compound, space group, functional, result
trigonal K2 O6 Sn1 Te1, P-31c, r2SCAN+rVV10, average volume per atom 15.4 Å³/atom
triclinic B1 C1 Mn2 O6, P1, r²SCAN, calculated E_g (direct) 0.55 eV